At the DFT (PBEsol) level, Lu (P63/mmc) (+2% uniaxial strain along [0001]) shows a resistivity–mean free path product in the basal plane of 13.35 10⁻¹⁶ Ω m², a bulk resistivity × MFP, c direction of 5.934 10⁻¹⁶ Ω m², an energy relative to the unstrained structure of 3.475 meV/atom and a uniaxial stress (+ tensile, − compressive) of 1.795 GPa.
At the AM05 level, δ-TiH2 (Fm-3m) (under biaxial strain of +2% in the (001) plane, other dimensions fixed) shows a resistivity–mean free path product in the basal plane of 11.50 10⁻¹⁶ Ω m² and a bulk resistivity × MFP, c direction of 13.15 10⁻¹⁶ Ω m².
At the r2SCAN meta-GGA level, Nb3CN2 (I4/mmm) shows a resistivity–mean free path product in the basal plane of 4.905 10⁻¹⁶ Ω m², a bulk resistivity × MFP, c direction of 13.45 10⁻¹⁶ Ω m², a Poisson's ratio (Voigt–Reuss–Hill average) of 0.258, a longitudinal wave velocity of the polycrystalline aggregate of 7.986 km s⁻¹, an isotropic aggregate VS of 4.559 km s⁻¹ and a Debye temperature from elastic constants of 678.9 K.
According to r2SCAN meta-GGA, NbAlN2 (P3m1) (cell parameters taken from WAlN2) has a resistivity–mean free path product in the basal plane of 22.01 10⁻¹⁶ Ω m² and a bulk resistivity × MFP, c direction of 16.02 10⁻¹⁶ Ω m².
According to r2SCAN meta-GGA, PdS (P63/mmc) has a resistivity–mean free path product in the basal plane of 20.57 10⁻¹⁶ Ω m² and a bulk resistivity × MFP, c direction of 8.513 10⁻¹⁶ Ω m².
According to DFT (PBEsol), NiCu3 (P-6m2) has a resistivity–mean free path product in the basal plane of 6.148 10⁻¹⁶ Ω m² and a bulk resistivity × MFP, c direction of 11.23 10⁻¹⁶ Ω m².
At the DFT (PBE) level, Pd (+1.5% biaxial strain parallel to (001)) shows a resistivity–mean free path product in the basal plane of 4.098 10⁻¹⁶ Ω m² and a bulk resistivity × MFP, c direction of 4.215 10⁻¹⁶ Ω m².